## Zr<sub>2</sub>NiSi (space group P2<sub>1</sub>/m)
r2SCAN meta-GGA results
modulus of rigidity (G): 66.5 GPa
Young's modulus: 173 GPa
Poisson's ratio ν: 0.30
ρ: 6.40 g cm⁻³
bulk modulus under hydrostatic loading: 143 GPa
universal elastic anisotropy index: 1.2

## Li<sub>2</sub>RuTaO<sub>6</sub> (space group Pc)
r2SCAN meta-GGA results
modulus of rigidity (G): 97 GPa
Young's modulus: 238 GPa

## Tb<sub>5</sub>O<sub>4</sub>(SeO<sub>3</sub>)<sub>2</sub>Cl<sub>3</sub> (space group C2/m)
r2SCAN meta-GGA results
modulus of rigidity (G): 29.9 GPa
Young's modulus: 77.8 GPa
Poisson's ratio ν: 0.30
ρ: 6.21 g cm⁻³
bulk modulus under hydrostatic loading: 54.9 GPa
universal elastic anisotropy index: 2.9

## ordered MnIn<sub>0.5</sub>Ga<sub>0.5</sub>O<sub>3</sub> (space group R3)
r2SCAN+U results
modulus of rigidity (G): 78.0 GPa
Young's modulus: 206 GPa
Poisson's ratio ν: 0.32
ρ: 6.04 g cm⁻³
bulk modulus under hydrostatic loading: 188 GPa
universal elastic anisotropy index: 0.27

## BaCuZnSi<sub>2</sub> (space group I-4m2)
r2SCAN meta-GGA results
modulus of rigidity (G): 50.9 GPa
Young's modulus: 124 GPa
Poisson's ratio ν: 0.22
ρ: 5.48 g cm⁻³
bulk modulus under hydrostatic loading: 74.6 GPa
universal elastic anisotropy index: 0.40

## Sc5S7 (space group C2/m)
DFT (PBEsol) results
modulus of rigidity (G): 48 GPa
Young's modulus: 123 GPa

## Sc<sub>4</sub>Co<sub>2</sub>Au (space group R-3m)
r2SCAN meta-GGA results
modulus of rigidity (G): 40.3 GPa
Young's modulus: 104 GPa
Poisson's ratio ν: 0.29
ρ: 6.42 g cm⁻³
bulk modulus under hydrostatic loading: 82.9 GPa
universal elastic anisotropy index: 0.77

## C<sub>14</sub>H<sub>32</sub>Br<sub>6</sub>P<sub>2</sub>Se (space group P-1)
r2SCAN+rVV10 results
modulus of rigidity (G): 6.1 GPa
Young's modulus: 15.9 GPa
Poisson's ratio ν: 0.31
ρ: 2.24 g cm⁻³
bulk modulus under hydrostatic loading: 13.7 GPa
universal elastic anisotropy index: 2.5

## Pt<sub>3</sub>Au (space group R-3m)
r2SCAN meta-GGA results
modulus of rigidity (G): 48.8 GPa
Young's modulus: 137 GPa
Poisson's ratio ν: 0.40
ρ: 20.6 g cm⁻³
bulk modulus under hydrostatic loading: 237 GPa
universal elastic anisotropy index: 1.2

## AgGa<sub>7</sub> (space group Fm-3m)
r2SCAN meta-GGA results
modulus of rigidity (G): 9.4 GPa
Young's modulus: 27.0 GPa
Poisson's ratio ν: 0.43
ρ: 7.04 g cm⁻³
bulk modulus under hydrostatic loading: 65.3 GPa
universal elastic anisotropy index: 0.04

## NiTi2Te6 (space group P-3m1)
r2SCAN meta-GGA results
modulus of rigidity (G): 17 GPa
Young's modulus: 42 GPa

## Mn<sub>2</sub>Au<sub>3</sub> (space group I4/mmm)
r2SCAN meta-GGA results
modulus of rigidity (G): 34.9 GPa
Young's modulus: 95.9 GPa
Poisson's ratio ν: 0.37
ρ: 14 g cm⁻³
bulk modulus under hydrostatic loading: 126 GPa
universal elastic anisotropy index: 8.6

## Hf<sub>2</sub>TiRh<sub>3</sub> (space group Immm)
r2SCAN meta-GGA results
modulus of rigidity (G): 68.5 GPa
Young's modulus: 184 GPa
Poisson's ratio ν: 0.34
ρ: 11.8 g cm⁻³
bulk modulus under hydrostatic loading: 192 GPa
universal elastic anisotropy index: 0.56

## Y7CoAl24O48 (space group C2)
r2SCAN meta-GGA results
modulus of rigidity (G): 81 GPa
Young's modulus: 208 GPa

## YMo2Si2C (space group P4/mmm)
r2SCAN meta-GGA results
modulus of rigidity (G): 89.0 GPa
Young's modulus: 230 GPa
Poisson's ratio ν: 0.29
ρ: 6.21 g cm⁻³
bulk modulus under hydrostatic loading: 184 GPa
universal elastic anisotropy index: 0.82

## calcite-type VBO<sub>3</sub>
r2SCAN+U results
modulus of rigidity (G): 96.4 GPa
Young's modulus: 250 GPa
Poisson's ratio ν: 0.30
ρ: 4.05 g cm⁻³
bulk modulus under hydrostatic loading: 198 GPa
universal elastic anisotropy index: 0.31